| formula | symmetry | system | method | volume per atom [A^3/atom] |
|---|---|---|---|---|
| RbNa(BF4)2 | R-3m | - | DFT (r2SCAN) | 12.8 |
| TiCrRuGa | F-43m | - | DFT (r2SCAN) | 14.1 |
| HfV2N | P4/nmm | - | OFR2 | 12.6 |
| Al2Te5 | Cmc21 | +1% biaxial strain in the (001) plane | rVV10 | 34.1 |